| Formula | Space group | System | Theory | Result |
|---|---|---|---|---|
| C7H4O3Pb | P21/c | - | r2SCAN+rVV10 | electron effective mass along b 1.1 mₑ; me* at 6° from the (100) plane normal 2.1 mₑ; effective mass of electrons at an angle of 6° to the crystallographic c axis 3.2 mₑ |
| Ag2Ba2SbP | P-6m2, #187 | hole-type charge carriers | HSE06 + spin-orbit coupling | peak τ-scaled power factor σS²/τ at 300 K under the constraint abs(S) ≥ 100 μV K⁻¹ 2.2 ×10¹⁰ W/(m K² s); peak τ-scaled power factor σS²/τ at 600 K under the constraint abs(S) ≥ 100 μV K⁻¹ 8.1 ×10¹⁰ W/(m K² s); peak τ-scaled power factor σS²/τ at 900 K under the constraint abs(S) ≥ 100 μV K⁻¹ 18 ×10¹⁰ W/(m K² s) |
| YGdRb2O4 | P-3m1, #164 | - | r2SCAN | magnetic moment 0.00 Bohr magnetons per atom |
| AlCuNiLa | R3m, #160 | - | r2SCAN | average volume of lanthanum atoms by Bader partitioning 23.9 Å³; average volume of nickel atoms by Bader partitioning 21.0 Å³; average volume of copper atoms by Bader partitioning 19.8 Å³; average volume of aluminum atoms by Bader partitioning 12.1 Å³ |
| La2RhPdAu | P21/m | - | r2SCAN | Fermi-level DOS including spin-orbit effects 0.70 per eV per atom |
| (100) ZnPt5As surface | P4/mmm, #123 | outermost layer Pt2Zn, subsurface Pt3As | r2SCAN | electron work function 4.92 eV |
| NpFr4O5 | I4, #79 | - | r2SCAN+U | Np magnetic moment 1.01 Bohr magnetons |
| GaNi5B | P4/mmm, #123 | - | r2SCAN | bulk modulus B0 218 GPa |